Calculated properties

Formula & Symmetry & Theory & Result \\
\hline
orthorhombic MnTbB4 & Pbam & r2SCAN & Bader volume averaged over Tb sites 13.6 Å³; Bader volume averaged over Mn sites 9.7 Å³; Bader volume averaged over B sites 8.8 Å³ \\
monoclinic CrMgBaF7 & P21/c & r2SCAN+U & Bader volume averaged over Ba sites 23.3 Å³; Bader volume averaged over Mg sites 4.5 Å³; Bader volume averaged over Cr sites 7.4 Å³; Bader volume averaged over F sites 13.4 Å³ \\
triclinic C14H12F3NO4 & P-1 & r2SCAN+rVV10 & Bader volume averaged over C sites 8.6 Å³; Bader volume averaged over H sites 6.4 Å³; Bader volume averaged over O sites 14.5 Å³; Bader volume averaged over N sites 15.9 Å³; Bader volume averaged over F sites 15.2 Å³ \\
Li3AlN2 & Ia-3 & r2SCAN & Bader volume averaged over Li sites 2.9 Å³; Bader volume averaged over Al sites 3.9 Å³; Bader volume averaged over N sites 19.9 Å³ \\